Simulation summary

r2SCAN+rVV10 run on TaSi₂(0001) [P6₄22]/GaF₃(0001) [R-3c] stack finished: shortest distance across = 1.66 Å, interface dipole = -3.17 eV
HSE06+SOC run on TlI-type tin(II) sulfide finished: undoped Seebeck coefficient (a, 300 K) = 697 μV/K, undoped Seebeck coefficient (a, 600 K) = 389 μV/K, undoped Seebeck coefficient (a, 900 K) = 269 μV/K, undoped Seebeck coefficient (b, 300 K) = -844 μV/K, undoped Seebeck coefficient (b, 600 K) = -526 μV/K, undoped Seebeck coefficient (b, 900 K) = -417 μV/K
optB86b-vdW run on MgLa₄ in I4/mmm, no. 139 finished: energy of formation = -0.02 eV/atom
r2SCAN+rVV10 run on BiHgSb in C2/m, no. 12 finished: energy of formation = 0.05 eV/atom
HSE06 run on stannite copper zinc silicon sulfide in I-42m, no. 121, Li_{Zn} finished: transition level above valence band (0/-1) = 0.15 eV, transition level below conduction band (0/-1) = 2.39 eV
r2SCAN run on Al₁₁PdCa in C2/m, no. 12 finished: resistivity times mean free path along worst axis = 16.9 ×10⁻¹⁶ Ω m²
r2SCAN+SOC run on PdNi in Pmma, no. 51 finished: spin magnetisation = 0.55 T
PBEsol run on Co2NiCu3Al6 in P1, Li substituting for Cu (site 2 of 3), 1 in 9 finished: lattice constant a = 5.006 Å, lattice constant b = 5.007 Å, lattice constant c = 6.487 Å, mean distance from the doped site to its 8 nearest neighbours = 2.524 Å, change in volume per atom = 0.162 %
r2SCAN+rVV10 run on (NH₄)₂CO₃·H₂O in Pnma, no. 62 finished: energy above hull = 0.0 meV/atom, cohesive energy = 3.92 eV/atom, density = 1.32 g/cm³
r2SCAN run on Sc2IrPtIn4 in Amm2 finished: energy of formation = -0.67 eV/atom
SCAN+rVV10 run on Sn3Ge7Si2 in P3m1, neutral Ge-on-Sn antisite (next to 1 Si and 3 Sn), 36-atom cell (remark: doubtful) finished: density of states within about 0.4 eV of the Fermi level = 0.128 states/eV per atom
r2SCAN run on TaTi₃C in C2/m, no. 12 finished: nearest neighbours (Ti–C) = 2.08 Å, nearest neighbours (Ti–Ta) = 2.83 Å
PBEsol run on GaAg₆Mg₅ in Immm, no. 71 finished: lowest optical phonon at the zone centre (negative if imaginary) = 41.16 cm⁻¹
r2SCAN, against HSE06's band edges run on Al₂Li₂SiAs₄ in Pnma, no. 62, Hᵢ finished: defect's donor level, below the conduction-band bottom = 0.57 eV, defect's acceptor level, above the valence-band top = 1.09 eV, defect's deepest level, from the nearer band edge = 0.57 eV, formation energy of interstitial H⁺ at the valence-band top = 0.47 eV
r2SCAN+D3(BJ) run on 3R-niobium diselenide in R3m, no. 160 (remark: without LO-TO splitting) finished: top optical phonon = 284 cm-1
r2SCAN run on NiPS in Pca2₁, no. 29 finished: field gradient Vzz (Ni) = -1.44 ×10²¹ V/m², field gradient's asymmetry (Ni) = 0.41, quadrupole coupling size (Ni) = 5.63 MHz, highest NQR line (Ni) = 2.89 MHz, field gradient Vzz (P) = 6.75 ×10²¹ V/m², field gradient's asymmetry (P) = 0.23
r2SCAN run on La4CoCu3 in Pmm2 finished: electrons per atom (filled shells, La 5d) = 2.4, band centre from the Fermi level (filled shells, La 5d) = -1.71 eV, electrons per atom (filled shells, La 4f) = 0.2, band centre from the Fermi level (filled shells, La 4f) = -1.46 eV, electrons per atom (filled shells, Co 3d) = 7.8, band centre from the Fermi level (filled shells, Co 3d) = -1.80 eV
r2SCAN with HSE06 band edges run on half-Heusler NbRuSb in F-43m, Nb vacancy, in the growth that favours it most finished: formation energy with Fermi level at valence band top (charge +3) = 2.51 eV, formation energy with Fermi level at valence band top (charge +2) = 2.00 eV, formation energy with Fermi level at valence band top (charge +1) = 1.59 eV, formation energy with Fermi level at valence band top (charge 0) = 2.32 eV, formation energy with Fermi level at valence band top (charge -1) = 3.03 eV, formation energy with Fermi level at valence band top (charge -2) = 3.73 eV
r2SCAN+rVV10 run on Cs₂GeS₃ in C2/m, no. 12 finished: mean Bader basin volume (Cs) = 38.9 Å³, mean Bader basin volume (Ge) = 13.4 Å³, mean Bader basin volume (S) = 36.0 Å³
HSE06 run on ScIn(AsO4)2 in I-4m2, (110) surface, ending in 2 O over InAs, from the bulk band edges finished: surface electron affinity = 4.49 eV
r2SCAN run on CoSrN in Pnma, no. 62 finished: energy of formation = -0.56 eV/atom
r2SCAN+U+rVV10 run on CrKFr₂Cl₆ in Fm-3m, no. 225 finished: nearest neighbours (Cr–Cl) = 2.36 Å, nearest neighbours (K–Cl) = 2.96 Å, nearest neighbours (Fr–Cl) = 3.77 Å
r2SCAN run on NiMo₂ in I4/mmm, no. 139 finished: interband ε2 (3 eV) = 31, interband ε2 (5 eV) = 13
r2SCAN+U run on Cr₂NiRbO₈ in P-3, no. 147 finished: energy above hull = 72 meV/atom, density = 3.57 g/cm³